First-principles data

r²SCAN gives Ag15In4Sn in P4/mmm a ratio of absorption cross-section to particle volume for a small sphere suspended in water at wavelengths of 400 to 700 nm of 20 μm²/μm³ and a ratio of absorption cross-section to particle volume for a small sphere suspended in water at wavelengths of 700 to 1350 nm of 1.6 μm²/μm³.
r²SCAN+U gives Sr3YFe2O9 in P-3m1 a spontaneous magnetization of 0.43 T and a spin polarization P at the Fermi energy of 100 %.
r²SCAN+rVV10 predicts that Rb4Pa3PuS12 in Im-3m has a size of the spin moment per plutonium atom with spin-orbit interaction included of 3.21 μB.
r²SCAN gives YMg in P4/nmm a density of states at the Fermi level of 0.83 per eV per atom.
r²SCAN+rVV10 predicts that ZnGaAsS in R3m has a magnetic moment of 0.00 μB per atom.
r²SCAN gives Ba2AuGa3Sn4 in P-4m2 a bulk modulus B_0 of 50 GPa.
r²SCAN predicts that MnPt8Ga2 in C2/m has a volume per atom of 15.1 Å3/atom.
r²SCAN gives siegenite (Ni2CoS4) a formation energy from the elements of -0.49 eV per atom.
r²SCAN+rVV10 predicts that the 121Sb Mössbauer spectrum of DyZrSb in I4/mmm has a Sb isomer shift relative to InSb of 2.12 mm/s, a Sb quadrupole coupling constant of -0.98 mm/s, an EFG V_zz (Sb) of 2.23 ×10²¹ V/m² and a Sb quadrupolar asymmetry parameter η_Q of 0.03.
r²SCAN gives Na2Sr9Ni4O18 in P321 a shear modulus of 64 GPa and a Young's modulus of elasticity of 160 GPa.
r²SCAN+U predicts that MgMnInO4 in P4122 has a Mg-projected mean phonon frequency of 322 cm⁻¹, a Mn-projected mean phonon frequency of 279 cm⁻¹, an In-projected mean phonon frequency of 177 cm⁻¹ and an O-projected mean phonon frequency of 430 cm⁻¹.
PET-OMat-S (machine-learned potential) predicts that Pd3Te2 in Cmcm has a volume per atom of 20.2 Å3/atom.